DFT results

compound; space group; case; method; result
Zn0.367Mg0.633SiAs2; #122; randomly substituted solid solution; HSE06; band gap from the valence band maximum to the conduction band edge near k = (0.07, 0, 1) 2.09 eV
Te0.933S0.067; P3121; random alloy; HSE06; "gap from the valence band maximum to the conduction band edge at A 0.96 eV; band gap from the valence band maximum to the conduction band edge near k = (0.04, 0.22, 0.25) 1.05 eV"
ZnGe0.625Sn0.375P2; #122; randomly substituted solid solution; HSE06; "band gap to the lowest conduction band at (0.5, 0.5, 0) on the Brillouin zone boundary 1.91 eV; band gap from the valence band maximum to the conduction band edge near k = (0, 0, 0.66) 2.09 eV"
Bi3.571Sb0.429GeTe7; P-3m1; random alloy; HSE06; "L-valley energy gap measured from the VBM 1.10 eV; band gap from the valence band maximum to the conduction band edge near k = (0.34, 0, 0.32) 1.15 eV; band gap from the valence band maximum to the conduction band edge near k = (0, 0.15, 0.13) 1.20 eV"